First-principles data

NbCu7 [Fm-3m] | r²SCAN-L | magnetic moment 0.00 μB per formula unit
BaPr2Sc2O7 [I4/mmm] | DFT-PBEsol (remark: another spin order may be lower) | magnetic moment 4.00 μB per formula unit
TlWO3 [Pm-3m] | DFT (r2SCAN) | magnetic moment 0.00 μB per formula unit
Np2Te5 [P4_2/nmc] | r²SCAN+SOC (remark: another spin order may be lower) | magnetic moment 6.27 μB per formula unit
RbSrCl3 [R-3] | hybrid DFT (HSE06) | magnetic moment 0.00 μB per formula unit
LaRhPtAs2 [P4/nmm] | DFT (r2SCAN) | magnetic moment 0.00 μB per formula unit
Hf2Zr2Al3 [P6/mmm] | DFT (r2SCAN) | magnetic moment 0.00 μB per formula unit
SrLaN2 [C2/m] | DFT (r2SCAN) | magnetic moment 0.00 μB per formula unit
V3S2Se4 [P-3m1] | DFT (LDA) (remark: another spin order may be lower) | magnetic moment 1.67 μB per formula unit
HfCu2 [I4/mmm] | DFT (r2SCAN) | magnetic moment 0.00 μB per formula unit
barite-type RbClO4 | r²SCAN+rVV10 | magnetic moment 0.00 μB per formula unit
MgCdTe2 [P-3m1] | r²SCAN+rVV10 | magnetic moment 0.00 μB per formula unit
Hf2NbVN4 [C2/m] | DFT-PBEsol | magnetic moment 0.39 μB per formula unit
Gd2NF3 [Pmc2_1] | DFT (r2SCAN) (remark: the magnetic order is undecided) | magnetic moment 0.00 μB per formula unit
CoGe2 [Cmce] | DFT (r2SCAN) | magnetic moment 0.00 μB per formula unit
Fe6CoAl [P4/mmm] | DFT (r2SCAN) | magnetic moment 17.47 μB per formula unit
FePtB2 [Amm2] | DFT (r2SCAN) (remark: another spin order may be lower) | magnetic moment 1.64 μB per formula unit
Pr2ScPt2 [R-3] | DFT (r2SCAN) (remark: 4f moments left out) | magnetic moment 0.00 μB per formula unit
Co3Ni [R-3m] | DFT-PBEsol | magnetic moment 5.66 μB per formula unit
CsYHgSe3 [Cmcm] | hybrid DFT (HSE06) | magnetic moment 0.00 μB per formula unit
CsRbAg2PdTe3 [Pbcm] | r²SCAN+rVV10 | magnetic moment 0.00 μB per formula unit
KLiHfTe3 [P21/m] | DFT (r2SCAN) | magnetic moment 0.00 μB per formula unit
MnFe3Ga4 [P4/mmm] | DFT-PBEsol (remark: another spin order may be lower) | magnetic moment 3.73 μB per formula unit
Ba3TiO5 [P4/mmm] | DFT (r2SCAN) | magnetic moment 0.00 μB per formula unit
FeOCl [P2/c] | B1WC | magnetic moment 0.00 μB per formula unit
NaLaS4 [C2] | DFT (r2SCAN) | magnetic moment 0.00 μB per formula unit
ZrSeS [P2/m] | r²SCAN+rVV10 | magnetic moment 0.00 μB per formula unit
Sb32O47Se [P1] | r²SCANh | magnetic moment 0.00 μB per formula unit
UFe2In [Fm-3m] | DFT (LDA) | magnetic moment 0.00 μB per formula unit
PrEr3S6 [P2_1/m] | hybrid DFT (HSE06) (remark: 4f moments left out) | magnetic moment 0.00 μB per formula unit
chalcostibite CuSbS2 [Pnma] | r²SCANh | magnetic moment 0.00 μB per formula unit
MnCo2Ge [Fm-3m] | DFT (r2SCAN) | magnetic moment 5.02 μB per formula unit